Calculated properties

When Si4BC4S (space group P3m1) is calculated with r2SCAN+rVV10, the cell volume is 221.2 Å³ and the number of formula units Z is 2.

We ran MACE-MPA-0 (machine-learned potential) on WAl4 (space group I4/m) and found that its cell volume (10 atoms) is 146.0 Å³.

We ran r2SCAN+rVV10 on NaYSnTe3 (space group Imm2) and found that its cell volume is 378.2 Å³, its number of formula units Z is 2 and its volume per atom is 31.52 Å³.

We ran r2SCAN on antifluorite Na2O and found that its cell volume is 168.1 Å³ and its number of atoms in the cell is 12.

We ran rVV10 on NbSe2 (space group R-3m) and found that its cell volume (hexagonal axes, 18 atoms) is 412.3 Å³ and its volume per atom is 22.91 Å³.

We ran PBE+U on BaCrNO5 (space group Cm) and found that its cell volume (32 atoms) is 529.3 Å³ and its volume per atom is 16.54 Å³.

We ran r2SCAN+rVV10 on double perovskite Cs2NaScBr6 and found that its cell volume (Z = 4) is 1323 Å³.

When WMn2 (space group Fd-3m) is calculated with r2SCAN, the cell volume (24 atoms) is 291.4 Å³.

When K2CoF2Br2 (space group C2/m) is calculated with r2SCAN, the cell volume is 316.0 Å³ and the number of formula units Z is 2.

We ran PBEsol on B2 RuTi and found that its cell volume (Z = 1) is 28.28 Å³.

We ran r2SCAN on MoPd3Rh5 (space group Imm2) and found that its cell volume is 255.7 Å³ and its number of atoms in the cell is 18.

We ran PET-OMat-S (machine-learned potential) on LaPtTe (space group P-6m2) and found that its cell volume (3 atoms) is 77.19 Å³.

When MgTiTeO6 (space group P321) is calculated with r2SCAN, the cell volume is 287.8 Å³, the number of atoms in the cell is 27 and the volume per atom is 10.66 Å³.

We ran PBEsol on YCu3AgZn2 (space group Fmm2) and found that its cell volume (Z = 4) is 420.9 Å³.

When ScMn3P3 (space group P21/m) is calculated with r2SCAN+rVV10, the cell volume (Z = 2) is 206.4 Å³.

We ran r2SCAN on PdTe (space group F-43m) and found that its cell volume is 215.4 Å³ and its number of atoms in the cell is 8.

We ran EAM (force field) on TaTi3Mo2Pt2 (space group I4mm) and found that its cell volume (Z = 2) is 265.6 Å³ and its volume per atom is 16.60 Å³.

When AlB7N6Sb2 (space group Pm) is calculated with optB88-vdW, the cell volume is 225.1 Å³ and the number of atoms in the cell is 16.

We ran HISS on VRu3 (space group Pm-3m) and found that its cell volume is 52.08 Å³ and its number of atoms in the cell is 4.

We ran PBE on ScSbO4 (space group P-4m2) and found that its cell volume is 68.26 Å³ and its number of atoms in the cell is 6.

We ran r2SCAN on Pt5Cu2Al7 (space group Cmmm) and found that its cell volume is 391.6 Å³ and its number of formula units Z is 2.

When Dy3Hg5In (space group P63/mcm) is calculated with r2SCAN, the cell volume (18 atoms) is 430.0 Å³ and the volume per atom is 23.89 Å³.

When La3ScAl8 (space group R3m) is calculated with r2SCAN, the cell volume (hexagonal axes, 36 atoms) is 769.3 Å³.

When Nb2C (space group Pnnm) is calculated with mBEEF, the cell volume is 82.36 Å³ and the number of formula units Z is 2.

We ran HSE06 on Rb4Te3Se (space group Pm) and found that its cell volume is 317.9 Å³, its number of formula units Z is 1 and its volume per atom is 39.73 Å³.

When WMo3Te8 (space group Imm2) is calculated with rVV10, the cell volume is 638.6 Å³ and the number of formula units Z is 2.

When Ga4GeSb2Se (space group I-42m) is calculated with r2SCAN+rVV10, the cell volume (16 atoms) is 415.7 Å³.

When hexagonal close-packed Cs is calculated with PET-OMat-S (machine-learned potential), the cell volume is 232.5 Å³, the number of atoms in the cell is 2 and the volume per atom is 116.3 Å³.

We ran r2SCAN on Cu2MgNi2O5 (space group C2/m) and found that its cell volume is 190.4 Å³ and its number of atoms in the cell is 20.

When La6RuRhPt2 (space group R3) is calculated with r2SCAN, the cell volume (hexagonal axes) is 912.9 Å³ and the number of atoms in the cell is 30.

We ran r2SCAN on BaPdF6 (space group R-3m) and found that its cell volume (hexagonal axes, Z = 3) is 347.5 Å³ and its volume per atom is 14.48 Å³.

When Ba2AgSb (space group Amm2) is calculated with r2SCAN+rVV10, the cell volume is 297.0 Å³, the number of formula units Z is 2 and the volume per atom is 37.13 Å³.